Compound & Symmetry & Theory & Remark & Result \\
\hline
LaAtBr & Cmcm, no. 63 & r²SCAN+rVV10 & - & cell volume 425.9 Å³; number of atoms in the cell 12; volume per atom 35.49 Å³ \\
intermetallic Ba2Au2Sn & C2/m, no. 12 & r2SCAN meta-GGA & - & unit cell volume (10 atoms) 304.7 Å³ \\
Sn3SiGe4 & Cm, no. 8 & r2SCAN meta-GGA & - & volume of the unit cell 429.4 Å³; number of formula units Z 2 \\
Au2ZnSiTe4 & I-42m, no. 121 & HSE06 hybrid DFT & - & volume of the conventional unit cell (16 atoms) 470.4 Å³; volume per atom 29.40 Å³ \\
CsTaOI3Br & P1, no. 1 & HSE06+D3(BJ) & - & unit-cell volume (Z = 1) 223.5 Å³ \\
intermetallic SrCa3Pt & Pm-3m, no. 221 & r²SCAN+rVV10 & - & unit cell volume 186.0 Å³; number of atoms in the cell 5 \\
intermetallic ZrCoRuIn & F-43m, no. 216 & r²SCAN+rVV10 & - & unit cell volume 256.2 Å³; number of atoms in the cell 16 \\
ScZr4NbSi4 (scandium zirconium niobium silicide) & P4/m, no. 83 & MS1 & - & conventional cell volume 182.8 Å³; number of atoms in the cell 10; volume per atom 18.28 Å³ \\
intermetallic V3Cr2 & I4/mmm, no. 139 & r2SCAN meta-GGA & - & unit cell volume 123.8 Å³; number of atoms in the cell 10; volume per atom 12.38 Å³ \\
intermetallic PbBi & Pm-3m, no. 221 & DFT (PBEsol) & - & conventional cell volume (Z = 1) 60.37 Å³ \\
ZnSe (zinc selenide) & P63mc, no. 186 & PET-MAD-S 1.6+D3(BJ) (machine-learned potential) & - & unit cell volume 447.0 Å³; number of formula units Z 10 \\
intermetallic MgNi47Cu16 & I4/mmm, no. 139 & r2SCAN meta-GGA & - & unit-cell volume (Z = 2) 1377 Å³ \\
Ba2Cr2OSe2F2 & I4/mmm, no. 139 & HSE06 hybrid DFT & not the ground state & unit-cell volume (Z = 2) 354.8 Å³ \\
HfTiO4 & P-421m & r2SCAN meta-GGA & - & volume of the unit cell 137.0 Å³; number of atoms in the cell 12 \\
Na2CaCl4 (sodium calcium chloride) & Cmmm, no. 65 & DFT (PBEsol) & - & volume of the conventional unit cell 362.5 Å³; number of atoms in the cell 14 \\
Cs5Ce2Cl12 & C2/m & r²SCAN+U & - & volume of the conventional unit cell 1380 Å³; number of formula units Z 2 \\